First-principles data

| formula | symmetry | system | method | magnetic moment per atom [Bohr magnetons per atom] |
|---|---|---|---|---|
| AgMnTiSe4 | C2/m, monoclinic | at the lattice parameters of AgMnTiS4 | DFT-r2SCAN | 0.00 |
| Rb3KMn2Cl9 | P-3m1, trigonal | - | r2SCAN+U+rVV10 | 0.60 |